Compound, Space group, Functional, Remark, Result
monoclinic Rb2KInBr4, P2/m, r2SCAN meta-GGA, -, unit cell volume 311.2 Å³; number of formula units Z 1; volume per atom 38.90 Å³
cubic Ti2C, Fd-3m, GGA-PBEsol, -, cell volume V (Z = 16) 624.8 Å³
orthorhombic Hf6N2Po, C2221, r2SCAN meta-GGA, -, volume of the unit cell 648.7 Å³; number of formula units Z 4
cubic Mg2Ag6B, Fm-3m, DFT-LDA, -, conventional cell volume (36 atoms) 567.9 Å³
Y2Mg4C3Se, P-1, r2SCAN meta-GGA, -, unit cell volume (80 atoms) 1512 Å³
monoclinic Ag3Au2InSe4, P21, r2SCAN+rVV10, -, volume of the unit cell 466.6 Å³; number of formula units Z 2
hexagonal LuMoO3, P6322, r2SCAN meta-GGA, -, cell volume V 129.4 Å³; number of formula units Z 2; volume per atom 12.94 Å³
tetragonal ordered Zr2As0.25P0.75, I4mm, r2SCAN meta-GGA, -, volume of the conventional unit cell (24 atoms) 453.8 Å³
InSbSeTe2, C2, GGA-PBEsol, -, volume of the unit cell (Z = 4) 609.6 Å³
cubic VRuSi, F-43m, SevenNet-l3i5 (machine-learned potential), -, volume of the unit cell (Z = 4) 183.9 Å³; volume per atom 15.33 Å³
rhombohedral La2FeSn, R3m, PET-OMat-S (machine-learned potential), not the ground state, volume of the conventional unit cell (hexagonal axes) 327.7 Å³; number of atoms in the cell 12
tetragonal Ir8Ge, I4/mmm, PET-OMat-S (machine-learned potential), -, unit cell volume 263.2 Å³; number of atoms in the cell 18; volume per atom 14.62 Å³
monoclinic SnSi6C3Ge4, Cm, GGA-PBEsol, -, conventional cell volume 450.0 Å³; number of formula units Z 2
ErGa, Cmcm, GGA-PBEsol, -, unit cell volume (8 atoms) 188.8 Å³
orthorhombic Ca2Pd2Cu, Immm, r2SCAN meta-GGA, -, cell volume 205.4 Å³; number of formula units Z 2
rhombohedral BaGa2P2O7, R32, HSE06 hybrid DFT, doubtful: the cell's symmetry or starting geometry may have kept it from a lower structure, "conventional cell volume (hexagonal axes, 36 atoms) 612.7 Å³"
LiNb3O8, P21/c, PBE0, -, unit cell volume (Z = 4) 548.6 Å³
cubic Sr2Pd, Fm-3m, rev-vdW-DF2, -, volume of the unit cell (Z = 4) 407.2 Å³
trigonal HfMo4Se10, P-3m1, r2SCAN+rVV10, -, volume of the unit cell 318.7 Å³; number of formula units Z 1
Ta3VC2P2, P-3m1, PET-MAD-S 1.6 (machine-learned potential), -, volume of the conventional unit cell (16 atoms) 207.0 Å³; volume per atom 12.94 Å³
Cs3CdGe2Br9, P-3m1, r2SCAN+rVV10, -, unit-cell volume (15 atoms) 499.5 Å³
trigonal Pb2ZnS2Se, P3m1, revPBE, -, unit cell volume 161.8 Å³; number of atoms in the cell 6
hexagonal Pd5Ni, P-62m, HSE06 hybrid DFT, -, volume of the conventional unit cell (6 atoms) 87.82 Å³
monoclinic NaLiNb2Te4, C2/m, GGA-PBEsol, -, unit cell volume 373.6 Å³; number of formula units Z 2; volume per atom 23.35 Å³
cubic Ba2LaAsO6, Fm-3m, PET-OMat-S (machine-learned potential), -, cell volume (Z = 4) 613.0 Å³
orthorhombic InTa2S4, Pmm2, r2SCAN meta-GGA, -, cell volume (Z = 1) 154.4 Å³; volume per atom 22.06 Å³
hexagonal ordered Cd2PdGa0.5Al0.5, P-6m2, SevenNet-l3i5 (machine-learned potential), -, conventional cell volume (8 atoms) 152.0 Å³; volume per atom 18.99 Å³
orthorhombic Be9C3N2, Immm, r2SCAN meta-GGA, -, unit cell volume 397.6 Å³; number of formula units Z 4
monoclinic In2Ga2AlP4As, Cm, DFT-LDA, -, unit cell volume 442.8 Å³; number of formula units Z 2
ZrPd5, Cmmm, r2SCAN meta-GGA, -, unit-cell volume 188.3 Å³; number of formula units Z 2; volume per atom 15.69 Å³
monoclinic AgBiO2, C2/c, GGA-PBE, -, unit-cell volume 263.2 Å³; number of atoms in the cell 16
ε-AuSn2, -, GGA-PBE, -, volume of the unit cell (Z = 8) 612.2 Å³